Calculated properties

DFT-r2SCAN run on Fe3Ir intermetallic (space group P63/mmc) finished: unit cell volume (8 atoms) = 100.5 Å³, volume per atom = 12.56 Å³
r²SCAN+rVV10 run on cesium potassium gold antimonide (Cs3K2AuSb2) (space group P63/mmc) finished: unit cell volume (Z = 2) = 702.1 Å³, volume per atom = 43.88 Å³
DFT-HSE06 run on Cu3AsTe4 (space group I-42m) finished: unit cell volume = 427.3 Å³, number of atoms in the cell = 16
SOGGA run on Y4CdAuZn2 intermetallic (space group Pmm2) finished: unit cell volume = 180.5 Å³, number of formula units Z = 1